Computed values

Calculations on carborundum [P3m1] (-2% uniaxial strain along [1-100]) with PBEsol yield a wavenumber of the lowest-lying optical phonon at the Brillouin zone centre (negative if imaginary) of 172.2 cm⁻¹, an average lattice thermal conductivity at 300 K of 318.1 W/m-K, a lattice contribution to the thermal conductivity normal to the c axis at 300 K of 368.2 W/m-K, a κL along the c axis at 300 K of 218.0 W/m-K and a directionally averaged lattice thermal conductivity at 300 K without isotope scattering of 358.7 W/m-K. Measurements on unstrained SiC (4H, P63mc) find a thermal conductivity of 345 W/(m K) (single crystal, along c, 300 K, semi-insulating). Measurements on unstrained SiC (6H, P63mc) find a thermal conductivity of 5 W/(cm K) (300 K). Measurements on unstrained SiC (α, P63mc) find a thermal conductivity of 490 W/(m K) (in the basal plane). With PET-OMat-S (machine-learned potential), we obtain for potassium bromoplatinite [P4/mmm] (+0.8% biaxial strain in the (001) plane) a wavenumber of the lowest-lying optical phonon at the Brillouin zone centre (negative if imaginary) of 39.06 cm⁻¹. Calculations on β-lutetium orthoborate with PBEsol yield a wavenumber of the lowest-lying optical phonon at the Brillouin zone centre (negative if imaginary) of 97.53 cm⁻¹, an average lattice thermal conductivity at 300 K of 7.713 W/m-K, a lattice contribution to the thermal conductivity normal to the c axis at 300 K of 7.548 W/m-K, a κL along the c axis at 300 K of 8.043 W/m-K and a directionally averaged lattice thermal conductivity at 300 K without isotope scattering of 7.813 W/m-K. Calculations on ZrTaSi [Ima2] with MACE-MPA-0 (machine-learned potential) yield a wavenumber of the lowest-lying optical phonon at the Brillouin zone centre (negative if imaginary) of 69.39 cm⁻¹. Calculations on O3-NaScO₂ [R3̄m] with PBEsol yield a wavenumber of the lowest-lying optical phonon at the Brillouin zone centre (negative if imaginary) of 167.0 cm⁻¹, an average lattice thermal conductivity at 300 K of 11.68 W/m-K, a lattice contribution to the thermal conductivity normal to the c axis at 300 K of 14.56 W/m-K, a κL along the c axis at 300 K of 5.931 W/m-K and a directionally averaged lattice thermal conductivity at 300 K without isotope scattering of 11.69 W/m-K. With MACE-MPA-0 (machine-learned potential), we obtain for CuCo₂Ni₃ [C2/m] a wavenumber of the lowest-lying optical phonon at the Brillouin zone centre (negative if imaginary) of 154.4 cm⁻¹. With AM05, we obtain for rutile tin(IV) oxide (-0.5% uniaxial strain along [001]) a wavenumber of the lowest-lying optical phonon at the Brillouin zone centre (negative if imaginary) of 54.35 cm⁻¹. Calculations on TaSiC₂ [P4̄m2] with SevenNet-0 (machine-learned potential) yield a wavenumber of the lowest-lying optical phonon at the Brillouin zone centre (negative if imaginary) of 174.8 cm⁻¹. With PBEsol, we obtain for ordered Zr₀.₇₅Hf₀.₂₅ [Pm3̄m] a wavenumber of the lowest-lying optical phonon at the Brillouin zone centre (negative if imaginary) of 100.6 cm⁻¹ and an electron MFP at 300 K of 2.022 nm. Calculations on rhombohedral sodium azide with PBEsol yield a wavenumber of the lowest-lying optical phonon at the Brillouin zone centre (negative if imaginary) of 126.8 cm⁻¹, a mean electronic dielectric constant ε∞ of 2.346, a directionally averaged long-wavelength refractive index of 1.532 and a birefringence (ne − no) of 0.430. When it is measured, the electronic permittivity is 2.2, the refractive index is 1.52 (along c) and the size of the birefringence is 0.36 (at 589 nm). Calculations on NaMgAs [P4/nmm] with PBEsol yield a wavenumber of the lowest-lying optical phonon at the Brillouin zone centre (negative if imaginary) of 89.51 cm⁻¹, an average lattice thermal conductivity at 300 K of 2.523 W/m-K and a κL along the c axis at 300 K of 1.587 W/m-K. Calculations on In2GaP3 [I-4m2] with PBEsol yield a wavenumber of the lowest-lying optical phonon at the Brillouin zone centre (negative if imaginary) of 61.59 cm⁻¹, an average lattice thermal conductivity at 300 K of 37.06 W/m-K, a lattice contribution to the thermal conductivity normal to the c axis at 300 K of 41.55 W/m-K and a directionally averaged lattice thermal conductivity at 300 K without isotope scattering of 37.92 W/m-K.